ordered Sn0.125Si0.875C [Pm, monoclinic] by GFN1-xTB (tight binding) → unit cell volume (16 atoms) 184.0 Å³
LiScSnPbO6 [R3, rhombohedral] by r²SCAN+rVV10 → unit cell volume (hexagonal axes) 358.2 Å³, number of atoms in the cell 30
GeI2 [R-3m, rhombohedral] by r²SCAN+D4 → unit cell volume (hexagonal axes) 328.1 Å³, number of formula units Z 3, volume per atom 36.45 Å³
Ti2TaAl5 [P4/mmm] by PET-OMAD-S (machine-learned potential) → unit cell volume (8 atoms) 125.8 Å³, volume per atom 15.72 Å³
TaWN2 [Pmmn] by DFT-r2SCAN → unit-cell volume (Z = 4) 167.5 Å³, volume per atom 10.47 Å³
FePd9In2 [P4/mmm, tetragonal] by DFT-r2SCAN → volume of the unit cell 185.4 Å³, number of atoms in the cell 12
AgBi2Se3Cl [P21/m] by DFT-PBEsol → cell volume V (Z = 2) 347.6 Å³
LiInSeTe [R3m, rhombohedral] by SCAN0 → unit cell volume (hexagonal axes) 351.2 Å³, number of atoms in the cell 12, volume per atom 29.26 Å³
AlO(NO3) [P6_3, hexagonal] by r²SCAN+rVV10 → unit cell volume 485.6 Å³, number of formula units Z 6
Zr6WPt [I4/mmm, tetragonal] by r²SCAN+D3(BJ)+SOC → cell volume 325.4 Å³, number of formula units Z 2
fangite (Tl3AsS4) by revTPSS → unit cell volume 886.7 Å³, number of atoms in the cell 32
chalcopyrite-type ZnSnP2 by DFT-r2SCAN → unit cell volume 361.6 Å³, number of formula units Z 4
ordered GaP0.5As0.5 [P3m1, trigonal] by SevenNet-0 (machine-learned potential) → unit cell volume 88.82 Å³, number of atoms in the cell 4
Ga6AlAsSb6 [Imm2] by PET-OMAD-S (machine-learned potential) → volume of the conventional unit cell 774.5 Å³, number of atoms in the cell 28, volume per atom 27.66 Å³
TiNbCo4 [F-43m, cubic] by DFT-r2SCAN (remark: doubtful) → cell volume V (Z = 4) 303.7 Å³, volume per atom 12.66 Å³
CoPtSi2 [P4mm, tetragonal] by DFT-PBEsol → conventional cell volume 50.78 Å³, number of formula units Z 1